First-principles data

formula	space group	experimental value	theory	result
CaYAuZn	#99	-	r²SCAN	G 29.6 GPa; modulus of elasticity 75.4 GPa; Poisson's ratio (μ) 0.27; calculated density 6.93 g/cm3; bulk modulus under hydrostatic loading 55.7 GPa; universal anisotropy index A^U 0.13
HoPd2Ge2	I4/mmm	-	r²SCAN	G 37.7 GPa; modulus of elasticity 103 GPa; Poisson's ratio (μ) 0.36; calculated density 9.65 g/cm3; bulk modulus under hydrostatic loading 124 GPa; universal anisotropy index A^U 0.32
NiTa8C4S8	#166	-	r²SCAN	G 67 GPa
Sr5Zn4Ga	#123	-	r²SCAN	G 19.4 GPa; modulus of elasticity 47.7 GPa; Poisson's ratio (μ) 0.23; calculated density 4.36 g/cm3; bulk modulus under hydrostatic loading 29.1 GPa; universal anisotropy index A^U 0.27
Zn2SnO4	#148	-	r²SCAN	G 35 GPa; modulus of elasticity 94 GPa
YRuWO6	Pna21	-	r²SCAN	G 83 GPa; modulus of elasticity 216 GPa
CuMnVO4	#63	-	r2SCAN+U+rVV10	G 43 GPa; modulus of elasticity 117 GPa
Y4MgAl3	#123	-	r²SCAN	G 40.1 GPa; modulus of elasticity 98.7 GPa; Poisson's ratio (μ) 0.23; calculated density 3.96 g/cm3; bulk modulus under hydrostatic loading 61.1 GPa; universal anisotropy index A^U 2.7
CsYZnSe3	#63	density 4.864 g/cm³ (orthorhombic, 153 K, calculated from lattice parameters, X-ray)	r2SCAN+rVV10	G 19.2 GPa; modulus of elasticity 47.2 GPa; Poisson's ratio (μ) 0.23; calculated density 4.90 g/cm3; bulk modulus under hydrostatic loading 27.7 GPa; universal anisotropy index A^U 1.1
GdPt2In	#194	-	r²SCAN	G 41.7 GPa; modulus of elasticity 113 GPa; Poisson's ratio (μ) 0.36; calculated density 13.4 g/cm3; bulk modulus under hydrostatic loading 130 GPa; universal anisotropy index A^U 0.14
Ca3CuO4	#47	-	r²SCAN	G 73 GPa; modulus of elasticity 182 GPa
Li2Ni4Si4O13	#2	-	r2SCAN+U	G 61 GPa; modulus of elasticity 158 GPa
BaPd2Al5	Immm	-	r²SCAN	G 47.8 GPa; modulus of elasticity 118 GPa; Poisson's ratio (μ) 0.23; calculated density 5.07 g/cm3; bulk modulus under hydrostatic loading 71.0 GPa; universal anisotropy index A^U 0.22
BaSrZnS3	Pnma	-	r2SCAN+rVV10	G 30.6 GPa; modulus of elasticity 77.1 GPa; Poisson's ratio (μ) 0.26; calculated density 4.31 g/cm3; bulk modulus under hydrostatic loading 53.0 GPa; universal anisotropy index A^U 0.08
Ca2BiVO6	Cmc21	-	r²SCAN	G 32 GPa; modulus of elasticity 82 GPa
C13H16N2O3	P-1	-	r2SCAN+rVV10	G 5.4 GPa; modulus of elasticity 14.5 GPa; Poisson's ratio (μ) 0.35; calculated density 1.44 g/cm3; bulk modulus under hydrostatic loading 14.7 GPa; universal anisotropy index A^U 5.3
O3-NaFeO2	-	NaFeO2 (phase not stated): density 4.05 g/cm³	r2SCAN+U	G 80.9 GPa; modulus of elasticity 200 GPa; Poisson's ratio (μ) 0.24; calculated density 4.33 g/cm3; bulk modulus under hydrostatic loading 126 GPa; universal anisotropy index A^U 0.24
SrYAgTe3	Cmcm	-	r2SCAN+rVV10	G 13.7 GPa; modulus of elasticity 36.9 GPa; Poisson's ratio (μ) 0.35; calculated density 6.04 g/cm3; bulk modulus under hydrostatic loading 41.6 GPa; universal anisotropy index A^U 12
TaCo3Ga2	#164	-	r2SCAN+rVV10	G 99 GPa; modulus of elasticity 256 GPa
MnNiAs2	#31	-	r²SCAN	G 43.6 GPa; modulus of elasticity 112 GPa; Poisson's ratio (μ) 0.28; calculated density 7.07 g/cm3
CuRhS2	#160	-	r²SCAN	G 47.4 GPa; modulus of elasticity 126 GPa; Poisson's ratio (μ) 0.33; calculated density 5.92 g/cm3; bulk modulus under hydrostatic loading 118 GPa; universal anisotropy index A^U 0.15
TaVB3	#63	-	r²SCAN	G 236 GPa; modulus of elasticity 563 GPa; Poisson's ratio (μ) 0.19; calculated density 9.64 g/cm3; bulk modulus under hydrostatic loading 303 GPa; universal anisotropy index A^U 0.10
TiTaFeRu	#99	-	r²SCAN	G 97.1 GPa; modulus of elasticity 252 GPa; Poisson's ratio (μ) 0.30; calculated density 11.1 g/cm3; bulk modulus under hydrostatic loading 210 GPa; universal anisotropy index A^U 0.15
CaGaSi	#187	-	r²SCAN	G 45.9 GPa; modulus of elasticity 111 GPa; Poisson's ratio (μ) 0.21; calculated density 3.57 g/cm3; bulk modulus under hydrostatic loading 59.2 GPa; universal anisotropy index A^U 0.38